Computed values

cubic Y₂O₃, Na-on-Y substitution, crystallographic site 8a located at 0, 0, 0 | HSE06 | transition level above valence band (+1/0): 0.95 eV | transition level below conduction band (+1/0): 4.71 eV | transition level above valence band (0/-1): 0.96 eV | transition level below conduction band (0/-1): 4.69 eV | transition level above valence band (-1/-2): 1.12 eV | transition level below conduction band (-1/-2): 4.53 eV
C₂H₆CdO₆ [P2₁/c] | r2SCAN+rVV10 | mean electron mass: 2.90 electron masses
Zn₃InBi₃ [C222] | r2SCAN+rVV10 | net moment: 0.00 μB per atom
Sc2Mg3 [R-3m] | r2SCAN | resistivity times mean free path along worst axis: 19.6 ×10⁻¹⁶ Ω m² | spin polarisation of current: -23 %
Zn₃As₂ [P4₂/nmc], geometry: r2SCAN | G0W0 and the Wannier-Mott model, for the lowest exciton, which may be dark or indirect (remark: with the binding by the Wannier–Mott model) | computed optical gap: 0.57 eV [experiment: Zn3As2 (α): band gap = 0.93 eV (298 K)]
CeYbAgTe₃ [Cmcm] | r2SCAN+rVV10 | volume: 30.2 Å³ per atom
CaCl2 [P42/mnm], (101) surface, ending in Cl over Ca, from the bulk band edges | r2SCAN+rVV10 | surface ionization energy: 7.78 eV
BaGe2 [Pnma], (001) surface | r2SCAN | surface energy: 0.45 J/m²
Sr₄PbO₆ [R-3c] | r2SCAN | field gradient Vzz (Pb): -2.48 ×10²¹ V/m² | field gradient's asymmetry (Pb): 0.00 | field gradient Vzz (O): 6.87 ×10²¹ V/m² | field gradient's asymmetry (O): 0.25 | quadrupole coupling size (O): 4.25 MHz | highest NQR line (O): 1.26 MHz
Sr2AgF6 [P-1] | r2SCAN | mean Bader basin volume (Ag): 16.0 Å³ | mean Bader basin volume (Sr): 16.4 Å³ | mean Bader basin volume (F): 15.0 Å³
C34H44 [P-1] | rVV10 (remark: doubtful: the cell isn't fully relaxed) | hole mass (harmonic mean over directions): 6.800 m_e
Cs₃Zn(NO₃)I₄ [Pnma] | r2SCAN+rVV10 | electron density of states mass: 10 m_e | effective density of conduction states at 300 K: 7.9e+20 per cm³ | distance to the next conduction band: 0.00 eV | hole mass: 2.7 m_e | hole density of states mass: 2.6 m_e | effective density of valence states at 300 K: 1e+20 per cm³
Zn₃Ga [R-3m] | PBEsol | resistivity at 300 K: 6.8 μΩ cm
1L GaS contacted by TiN (110) | r2SCAN+rVV10 (remark: the sheet didn't stay whole) | unrelaxed work of separation: 1.76 J/m² | spacing: 2.36 Å | work function of the contact: 3.10 eV | change of vacuum level on adding the sheet: 1.46 eV
CaMgSe₂ [R-3m], native Mg interstitial | r2SCAN with HSE06 band edges (remark: further charges may be stable) | zero phonon line (hole capture at charge +1): 2.53 eV | relaxation energy (hole capture at charge +1): 1.15 eV | mean phonon energy (hole capture at charge +1): 22 meV | lower bound on the Huang Rhys factor (hole capture at charge +1): 51.8 | classical barrier to nonradiative capture (hole capture at charge +1): 0.41 eV | emission peak if radiative (hole capture at charge +1): 1.38 eV
Co4PtNi8 [C2/m] | HSE06 (remark: doubtful: it includes the strain energy of another functional's geometry) | energy of formation: -0.13 eV per atom
Pd₂P₂O₇ [C2/c] | r2SCAN | energy above hull: 0.0 meV/atom | cohesive energy: 4.81 eV/atom | density: 4.61 g/cm³
BaMg3(CO3)4 [R32] | r2SCAN | strongest Raman line: 1120 cm-1 | strongest Raman line percent of area: 31 | strongest Raman line efficiency: 32 ×10⁻⁹ per cm per sr | total Raman efficiency: 100 ×10⁻⁹ per cm per sr | mean electronic permittivity: 2.68
Sr2TaVO6 [I4/m] | r2SCAN+U | elastic constant (C11): 306 GPa | elastic constant (C12): 96.2 GPa | elastic constant (C13): 109 GPa | elastic constant (C33): 315 GPa | elastic constant (C44): 77.2 GPa | elastic constant (C66): 130 GPa
VMn5Al4 [P4/mmm] | r2SCAN | states at the Fermi level: 0.47 per eV per atom
Ca₂C₃ [C2/m] | r2SCAN+rVV10 | energy of formation: -0.30 eV per atom
C6H4F3N [P212121] | r2SCAN+rVV10 | distance to the next valence band: 0.00 eV
Ni₂V₄O₉ [Cc], j: 0.2, double counting: following, bands: r2scan, kelvin: 600 | r2SCAN+DMFT at 600 K with J = 0.2 eV | magnetic ions' share of the states at the poorer edge of the gap by DMFT, taken as 0 if there is no gap or a wide band sets it: 0.00 %
AgCu₃In₄Te₈ [P1], holes | HSE06 + SOC | highest power factor over relaxation time (300 K): 4.9 ×10¹⁰ W/(m K² s) | highest power factor over relaxation time (600 K): 14 ×10¹⁰ W/(m K² s) | highest power factor over relaxation time (900 K): 25 ×10¹⁰ W/(m K² s)
ScTiRh₂ [P4/mmm] | r2SCAN | shear modulus: 57.4 GPa | Young's modulus: 154 GPa | Poisson ratio: 0.35 | density: 7.89 g/cm³ | hydrostatic bulk modulus: 167 GPa | universal anisotropy index: 0.25
tetragonal BaMoO₄, native O interstitial, in the growth limit that most favours this defect | r2SCAN with HSE06 band edges | formation energy with Fermi level at valence band top (charge +4): -0.09 eV | formation energy with Fermi level at valence band top (charge +3): -0.13 eV | formation energy with Fermi level at valence band top (charge +2): 0.48 eV | formation energy with Fermi level at valence band top (charge +1): 1.21 eV | formation energy with Fermi level at valence band top (charge 0): 2.29 eV | formation energy with Fermi level at valence band top (charge -1): 5.50 eV
CdHgSe₂ [R3m] | rVV10 | energy of formation: -0.13 eV per atom
Ca₅Sn₃ [P6₃/mcm] | r2SCAN | reflectance (450 nm): 49 % | reflectance (550 nm): 46 % | reflectance (633 nm): 47 % | reflectance (650 nm): 46 %
Y₄IrTeSe₂ [P2/m] | r2SCAN+rVV10 | mean Bader charge (Y): 1.74 e | mean Bader charge (Ir): -2.51 e | mean Bader charge (Te): -1.44 e | mean Bader charge (Se): -1.50 e
Ti₄Co₅Ni [P4/mmm] | r2SCAN | states at the Fermi level per eV per atom of its element (Ti 3d): 0.52 | states at the Fermi level per eV per atom of its element (Co 3d): 0.26 | states at the Fermi level per eV per atom of its element (Ni 3d): 1.03
Ca₂CuScO₃Se [P4/nmm] | r2SCAN | field gradient Vzz (Cu): -0.32 ×10²¹ V/m² | field gradient's asymmetry (Cu): 0.00 | quadrupole coupling size (Cu): 1.71 MHz | highest NQR line (Cu): 0.857 MHz | field gradient Vzz (Sc): 6.44 ×10²¹ V/m² | field gradient's asymmetry (Sc): 0.00
Ca₅Ac₂ [I4/mmm] | r2SCAN | shear modulus: 11 GPa | Young's modulus: 27 GPa